DFT results

Sc₃HfSi₈ (space group Pmm2, orthorhombic)
functional: r²SCAN
energy of formation: -0.5 eV/atom

LaTcSiN (space group P4/nmm, tetragonal)
functional: r²SCAN
quadrupole coupling size (N): 0.087 MHz
highest NQR line (N): 0.065 MHz

Rb3NbPoSe3 (space group R3m)
functional: r2SCAN+rVV10
energy above hull: 52 meV/atom
cohesive energy: 3.63 eV/atom
density: 4.43 g/cm³
formation energy with spin-orbit coupling: -1.133 eV/atom

B20 nickel monosilicide, +3% [001]/[110] shear strain
functional: r²SCAN
mean distance to the nearest neighbour: 2.335 Å
shortest distance from Ni to its first shell of neighbours: 2.315 Å
longest distance from Ni to its first shell of neighbours: 2.433 Å

amorphous Ge26As19Sb14Se41
functional: r2SCAN with HSE06's shift
remark: a learned potential made the glass
refractive index at 1550 nm: 3.800

TlGeRuO6 (space group P312)
functional: r²SCAN
mean Bader basin volume (Tl): 15.6 Å³
mean Bader basin volume (Ge): 6.1 Å³
mean Bader basin volume (Ru): 9.8 Å³
mean Bader basin volume (O): 12.2 Å³

Sr₄AgAuN (space group Cmcm, orthorhombic)
functional: r²SCAN
permittivity at 633 nm (ε1): 0.05
permittivity at 633 nm (ε2): 5.9

Ca2ZnSb2 (space group Pnma)
functional: r2SCAN+rVV10
energy above hull: 0.0 meV/atom
cohesive energy: 3.30 eV/atom
density: 4.67 g/cm³
formation energy with spin-orbit coupling: -0.955 eV/atom